Simulation summary

Task: estimate the r2SCAN with HSE06 band edges result for Si on Al's site in Ga7AlO12 [P-1] (in the growth that favours it most).
Answer: formation energy with the Fermi level at midgap -0.11 eV

Q: What does r2SCAN with HSE06 band edges give for interstitial H in SrGa2As2O7 [R32] (in the growth that favours it most) (remark: The perfect crystal gains by a distortion that a defect or a carrier set off in another calculation, so it is probably unstable at 0 K, and these numbers are for the undistorted form)?
A: The formation energy with the Fermi level at midgap is 1.17 eV.

Task: estimate the r2SCAN with HSE06 band edges result for Cl on Se's site in RuAsSe [P21] (site 2a at 0.35 0.88 0.88, in the growth that favours it most) (remark: further charges may be stable).
Answer: formation energy with the Fermi level at midgap 0.96 eV

Task: estimate the r2SCAN with HSE06 band edges result for Mg on Al's site in Ca4Al2Si2O11 [C2] (in the growth that favours it most) (remark: further charges may be stable).
Answer: formation energy with the Fermi level at midgap -0.43 eV

Q: What does r2SCAN with HSE06 band edges give for Cl substituting for O (Cl_O) in tetragonal zircon BiVO₄ [I4₁/amd] (growth conditions giving the lowest defect formation energy) (remark: further charges may be stable)?
A: The formation energy with the Fermi level at midgap is 1.43 eV.

Task: estimate the r2SCAN with HSE06 band edges result for F substituting for Te (F_Te) in tetragonal Zn₅TeSe₄ [I4̄m2] (growth conditions giving the lowest defect formation energy).
Answer: formation energy with the Fermi level at midgap 0.88 eV

Task: estimate the r2SCAN with HSE06 band edges result for the Y self-interstitial (Yᵢ) in monoclinic Y₂OS₂ [P2₁/c] (growth conditions giving the lowest defect formation energy) (remark: further charges may be stable).
Answer: formation energy with the Fermi level at midgap 4.28 eV

Task: estimate the r2SCAN with HSE06 band edges result for P substituting for N (P_N) in orthorhombic Rb₂Pt(CN)₄ [Imma] (8g, (x, y, z) = (0.25, 0.53, 0.25), μi fixed by the compound's decomposition phases).
Answer: formation energy with the Fermi level at midgap 3.98 eV

Q: What does r2SCAN+rVV10 with HSE06 band edges give for Si on Se's site in Ca2SiSe4 [Pnma] (site 8d at 0.17 0.54 0.26, in the growth that favours it most) (remark: further charges may be stable)?
A: The formation energy with the Fermi level at midgap is 3.55 eV.

Task: estimate the r2SCAN with HSE06 band edges result for Al substituting for Mg (Al_Mg) in orthorhombic MgHf₂O₅ [Cmcm] (growth conditions giving the lowest defect formation energy) (remark: further charges may be stable).
Answer: formation energy with the Fermi level at midgap -0.47 eV

Q: What does r2SCAN with HSE06 band edges give for Nd substituting for La (Nd_La) in triclinic La₄Zr₃O₁₂ [P1] (Wyckoff 1a (0.56, 0.09, 0.26), at the chemical potential limit that most favors the defect) (remark: further charges may be stable)?
A: The formation energy with the Fermi level at midgap is -0.05 eV.

Task: estimate the r2SCAN with HSE06 band edges result for a vacancy on the S sublattice (V_S) in stannite Cu₂ZnSiS₄ [I4̄2m] (growth conditions giving the lowest defect formation energy).
Answer: formation energy with the Fermi level at midgap 2.22 eV

Q: What does r2SCAN with HSE06 band edges give for Fe on Zn's site in Zn8Se7S [F-43m] (site 16e at 0.62 0.62 0.62, in the growth that favours it most)?
A: The formation energy with the Fermi level at midgap is 0.31 eV.

Q: What does r2SCAN with HSE06 band edges give for a Li interstitial defect (Liᵢ) in orthorhombic SiO₂ [C222₁] (growth conditions giving the lowest defect formation energy) (remark: further charges may be stable)?
A: The formation energy with the Fermi level at midgap is -0.24 eV.

Q: What does r2SCAN with HSE06 band edges give for a Li interstitial defect (Liᵢ) in anhydrite II (CaSO₄) (growth conditions giving the lowest defect formation energy) (remark: further charges may be stable)?
A: The formation energy with the Fermi level at midgap is 1.01 eV.

Q: What does r2SCAN+rVV10 with HSE06 band edges give for Al on Te's site in LiAlTe2 [I-42d] (in the growth that favours it most) (remark: further charges may be stable)?
A: The formation energy with the Fermi level at midgap is 3.01 eV.

Q: What does r2SCAN with HSE06 band edges give for Al on the Sc site (Al_Sc) in monoclinic ScAl₃N₄ [Cm] (growth conditions giving the lowest defect formation energy) (remark: further charges may be stable; Its formation energy is below zero at every Fermi level, so either the crystal takes up this defect in bulk, or a competing phase that would limit it isn't listed)?
A: The formation energy with the Fermi level at midgap is -1.32 eV.

Q: What does r2SCAN+rVV10 with HSE06 band edges give for a vacancy on the La sublattice (V_La) in monoclinic LaBi₃Te₆ [P2₁/m] (growth conditions giving the lowest defect formation energy) (remark: further charges may be stable)?
A: The formation energy with the Fermi level at midgap is 0.84 eV.

Q: What does r2SCAN with HSE06 band edges give for N substituting for O (N_O) in orthorhombic Li₂GeO₃ [Cmc2₁] (Wyckoff 4a (0, 0.37, 0.86), at the chemical potential limit that most favors the defect) (remark: further charges may be stable)?
A: The formation energy with the Fermi level at midgap is 2.25 eV.

Q: What does r2SCAN with HSE06 band edges give for Dy substituting for Na (Dy_Na) in triclinic Na₂HfSi₂O₇ [P1̄] (2i site at (0.26, 0.15, 0.51), under the growth conditions most favorable for the defect)?
A: The formation energy with the Fermi level at midgap is -0.91 eV.

Task: estimate the r2SCAN+rVV10 with HSE06 band edges result for F substituting for Te (F_Te) in monoclinic Cu₂Al₂Te₃S [C2] (Wyckoff 2a (0, 0.73, 0), at the chemical potential limit that most favors the defect).
Answer: formation energy with the Fermi level at midgap 2.53 eV

Task: estimate the r2SCAN with HSE06 band edges result for interstitial H in Be2SnSiAs4 [I-4] (in the growth that favours it most).
Answer: formation energy with the Fermi level at midgap 1.95 eV

Q: What does r2SCAN with HSE06 band edges give for the F self-interstitial (Fᵢ) in tetragonal Ag₂TiF₆ [P4₂/mnm] (growth conditions giving the lowest defect formation energy) (remark: further charges may be stable; Its formation energy is below zero at every Fermi level, so either the crystal takes up this defect in bulk, or a competing phase that would limit it isn't listed)?
A: The formation energy with the Fermi level at midgap is -0.60 eV.

Task: estimate the r2SCAN+rVV10 with HSE06 band edges result for Tb substituting for Bi (Tb_Bi) in rhombohedral BiInSe₃ [R3m] (growth conditions giving the lowest defect formation energy).
Answer: formation energy with the Fermi level at midgap 0.37 eV

Q: What does r2SCAN with HSE06 band edges give for Bi vacancy in antiperovskite Ca3BiN [Pm-3m] (in the growth that favours it most) (remark: further charges may be stable)?
A: The formation energy with the Fermi level at midgap is 0.42 eV.

Task: estimate the r2SCAN+rVV10 with HSE06 band edges result for Fe substituting for K (Fe_K) in cubic CsK₂Sb (growth conditions giving the lowest defect formation energy).
Answer: formation energy with the Fermi level at midgap 2.67 eV

Task: estimate the r2SCAN with HSE06 band edges result for Al on Mg's site in Li4Ca2MgSi2N6 [C2/m] (in the growth that favours it most).
Answer: formation energy with the Fermi level at midgap 1.30 eV

Task: estimate the r2SCAN with HSE06 band edges result for Li substituting for Cu (Li_Cu) in cuprite (Cu₂O) (growth conditions giving the lowest defect formation energy).
Answer: formation energy with the Fermi level at midgap 0.32 eV

Q: What does r2SCAN with HSE06 band edges give for a vacancy on the S sublattice (V_S) in hexagonal Y₃CuSiS₇ [P6₃] (growth environment most conducive to this defect, lattice site 6c (0.11, 0.58, 0.74)) (remark: further charges may be stable)?
A: The formation energy with the Fermi level at midgap is 1.68 eV.

Task: estimate the r2SCAN with HSE06 band edges result for P substituting for Si (P_Si) in tetragonal BeZnSi₂As₄ [I4̄] (Wyckoff 2d, x = 0, y = 0.5, z = 0.75, most favourable chemical potentials for this defect).
Answer: formation energy with the Fermi level at midgap 1.09 eV

Task: estimate the r2SCAN+rVV10 with HSE06 band edges result for Al on Zn's site in defect chalcopyrite ZnGa2Te4 [I-4] (in the growth that favours it most) (remark: further charges may be stable).
Answer: formation energy with the Fermi level at midgap 0.26 eV

Task: estimate the r2SCAN with HSE06 band edges result for P substituting for S (P_S) in triclinic MgMo₃S₄ [P1̄] (2i site at (0.29, 0.36, 0.64), under the growth conditions most favorable for the defect) (remark: further charges may be stable).
Answer: formation energy with the Fermi level at midgap 1.12 eV